Calculated properties

r2SCAN gives Sc2BaF8 [#5] a C46 of -14.0 GPa.
r2SCAN predicts that Ga2CuPtCa [#119] has an abs(CQ) for Cu of 8.38 MHz, a highest nuclear quadrupole resonance frequency of copper of 4.19 MHz, an electric field gradient Vzz at Ga of -3.54 ×10²¹ V/m², an asymmetry parameter η of the Ga EFG tensor of 0.45, an abs(CQ) for Ga of 14.7 MHz and a highest nuclear quadrupole resonance frequency of gallium of 7.57 MHz.
r2SCAN+U+rVV10 predicts that FeSeF7 [#5] has a V/N of 14 A^3/atom.
r2SCAN with HSE06 band edges predicts that S on F's site in orthorhombic YF3 [Pnma] (site 4c at 0.48 0.25 0.91) (remark: further charges may be stable) has an emission FWHM at 300 K for hole capture in charge state -1 of 0.68 eV.
r2SCAN+rVV10 gives NpCs2Br6 [#225] a one-dimensional r.m.s. amplitude of vibration of cesium atoms at 298 K of 0.182 Å, a one-dimensional r.m.s. amplitude of vibration of neptunium atoms at 298 K of 0.133 Å and a one-dimensional r.m.s. amplitude of vibration of bromine atoms at 298 K of 0.180 Å.
r2SCAN gives BiGeSbO6 [#149] a ⟨V_Bader⟩(Bi) of 17.9 Å3, a ⟨V_Bader⟩(Ge) of 6.1 Å3, a ⟨V_Bader⟩(Sb) of 9.0 Å3 and a ⟨V_Bader⟩(O) of 13.6 Å3.
r2SCAN+U gives Co4MgCu3O12 [#204] a net magnetization of 0.0 μB/atom.
HSE06 predicts that BaSrCu6Si2 [P21/m] (2 + 2 superlattice) has a formation energy from the elements of -0.2 eV atom⁻¹.
r2SCAN predicts that AlReGe [#107] (T/K = 300) has a lattice thermal conductivity κL of 21 W/m·K, a lattice thermal conductivity κl in the absence of isotopic disorder of 21 W/m·K, a lattice thermal conductivity at a grain size of 100 nm of 13 W/m·K, a lattice thermal diffusivity (D_lat) of 8.0 mm²/s, a ρc_v of 2.61 MJ/(m³ K) and a heat-capacity-weighted anharmonic linewidth-to-frequency ratio in percent of 0.58.
PET-MAD-S 1.6+D3(BJ) (machine-learned potential) gives Cr2S3Se [#156] (at p = 2 GPa) a V/N of 16 A^3/atom.
r2SCAN predicts that In5Mg3Ba2 [#72] has an intraband plasma frequency of 3.08 eV, a root-mean-square Fermi velocity of 5.57 ×10⁵ m/s, a ρ0λ product of 31.0 ×10⁻¹⁶ Ω m², a minimum unscreened plasma frequency of 2.95 eV, a ħω_p (max) of 3.24 eV and a ρλ product along the best axis of 29.0 ×10⁻¹⁶ Ω m².
r2SCAN predicts that CuSrCl4 [#140] (remark: not the ground state) has a net magnetization of 0.2 μB/atom.
r2SCAN+U predicts that VP4O12 [#15] has a formation energy from the elements of -2.3 eV atom⁻¹.
r2SCAN predicts that BaMg4Ag2Au [R-3m] has a width of the energy range where the principal components of Re ε differ in sign of 0.00 eV and an absorptive part ε2 of the interband dielectric function averaged from 800 to 2500 nm of 39.
HSE06 with spin–orbit coupling predicts that holes in Sr3InP3 [Pnma] has a (PF/τ)_max (300 K) of 4.6 ×10¹⁰ W/(m K² s), a (PF/τ)_max (600 K) of 12 ×10¹⁰ W/(m K² s) and a (PF/τ)_max (900 K) of 22 ×10¹⁰ W/(m K² s).
r2SCAN gives KAuC2 [C2/m] a length of lattice vector a of 6.013 Å, a unit-cell edge length b of 6.013 Å, a cell parameter along the c axis of 5.194 Å, a density of 4.600 g/cm3, an average distance from each atom to its closest neighbor of 1.882 Å and a mean separation ⟨d⟩ between potassium and its 8 closest neighbors of 3.070 Å.
r2SCAN gives CuBaO2Cl [#63] an electric field gradient Vzz at Ba of -1.89 ×10²¹ V/m², an asymmetry parameter η of the Ba EFG tensor of 0.42, an abs(CQ) for Ba of 10.8 MHz, a highest nuclear quadrupole resonance frequency of barium of 5.56 MHz, an electric field gradient Vzz at Cu of -13.0 ×10²¹ V/m² and an asymmetry parameter η of the Cu EFG tensor of 0.13.
SG4 predicts that TaP [I41md] (-0.8% uniaxial strain along [110]) has a softest optical mode frequency at q = 0 (negative if unstable) of 145.5 cm⁻¹.
r2SCAN+rVV10 with HSE06 band edges predicts that tetragonal Cu2ZnGeS4(110) with a trigonal Te(10-10) overlayer has a VBO (Te − Cu2ZnGeS4) of 0.688 eV and a CBO (Te − Cu2ZnGeS4) of -0.562 eV.
r2SCAN predicts that Rh5Ru [#65] has a formation energy from the elements of 0.0 eV atom⁻¹.
r2SCAN+rVV10 with HSE06 band edges predicts that a Br-site vacancy (VBr) in C19H13BrO3S [#2] (chemical potentials set by the host's decomposition products) has a formation energy with the Fermi level at midgap of 1.74 eV.
r2SCAN+rVV10 predicts that P63/mmc Ru(0001) on Fm-3m LiH(100), fit 2 (remark: this method failed a lab check: work of separation) has a work of separation per unit area of 1.60 J m⁻².
r2SCAN predicts that Er2S3 [#62] (remark: 4f levels left out) has a ΔE_hull of 21 meV per atom and a density of 6.85 g/cm3. Measurements on Er2S3 (monoclinic, P21/m) find a density of 6.21 g/cm³ (theoretical density).
r2SCAN gives Sc4RhGe8 [Pmm2] a ⟨V_Bader⟩(Sc) of 11.5 Å3, a ⟨V_Bader⟩(Rh) of 20.2 Å3 and a ⟨V_Bader⟩(Ge) of 21.3 Å3.
r2SCAN gives the (101) face of Rh2NdB2C [#139] (Rh-terminated, with B beneath) a work function φ of 4.7 eV.
r2SCAN+rVV10 gives YCaAsSe [#160] (T/K = 600) a lattice contribution to the thermal conductivity along a within one grain of size 100 nm of 4.0 W/m·K, a lattice thermal conductivity along the b axis within a single 100 nm grain of 4.0 W/m·K and a phonon thermal conductivity in the c direction inside one 100 nm grain of 2.5 W/m·K.
r2SCAN predicts that a neutral Ba-site vacancy (VBa) in BaSi [#63] (Ba-rich regime) has a formation energy of 2.0 eV.
WC gives LuSc2S4 [C2/m] (remark: doubtful: it includes the strain energy of another functional's geometry) a formation energy from the elements of -2.2 eV atom⁻¹.
r2SCAN predicts that PuCuCaSe3 [#63] has a theoretical smallest direct gap of 0.60 eV.
PET-OMAD-S (machine-learned potential) predicts that CuSi2P3 [Imm2] (at 6 GPa) has a directionally averaged lattice thermal conductivity κL at 300 K of 22.75 W/m·K and a direction-averaged lattice contribution to the thermal conductivity at 300 K with every element isotopically pure of 23.07 W/m·K.
M06-2X gives SiSSe [#24] a theoretical Eg (direct) of 5.917 eV.
r2SCAN+rVV10 predicts that the (100) face of B1 BiY has a work function φ of 4.0 eV.